Calculated properties

compound, space group, case, method, remark, result
melt-quenched amorphous Ge39Sb12Se27S22, -, -, r²SCAN+rVV10, a learned potential made the glass, mass density (ρ) 4.50 g/cm3
trigonal TlMnSbI6, #149, -, DFT-HSE06, -, computed minimum vertical gap between the valence and conduction bands 2.69 eV; computed band gap including spin-orbit coupling 2.29 eV
monoclinic AlAsO4, #13, -, an optimally tuned hybrid with spin-orbit coupling, -, computed E_g 5.84 eV
Ba2CoGe2O7, P-421m, at 600 K, r²SCAN+U, -, ω at 50% κ_ph accumulation (100 nm grains) 44 cm-1; ω at 90% κ_ph accumulation (100 nm grains) 363 cm-1
orthorhombic Ta2NbV3Mn6, #65, +3% biaxial strain in the (010) plane, DFT-HSE06, -, volume 13.3 Å^3/atom
CaFe2O4-type BaLa2O4, -, -, DFT-r2SCAN, -, calculated density 6.34 g/cm3; energy relative to competing phases -13 meV atom⁻¹; cohesive energy E_c 6.47 eV per atom
orthorhombic Au2O(SeO3)2, #32, negative charge carriers (e⁻), HSE06 + spin-orbit coupling, -, thermoelectric power (TEP) at 900 K with doping of 1e+18 per cubic centimetre -665 μV/K; thermoelectric power (TEP) at 900 K with doping of 1e+19 per cubic centimetre -468 μV/K; thermoelectric power (TEP) at 900 K with doping of 1e+20 per cubic centimetre -275 μV/K; thermoelectric power (TEP) at 900 K with doping of 1e+21 per cubic centimetre -113 μV/K
orthorhombic Rb2Mg5As4, #63, "H_i, in the growth that favours it most", r²SCAN+rVV10 with HSE06 band edges, -, formation energy (E_F = E_g/2) 1.73 eV